Task: estimate the DFT (r2SCAN) result for K2NaLaSb2 (space group P-4m2, No. 115).
Answer: mass per unit volume 3.44 g/cm³, decomposition energy ΔEd (compound minus competing phases) 46 meV/atom and cohesive energy (E_coh) 2.82 eV/atom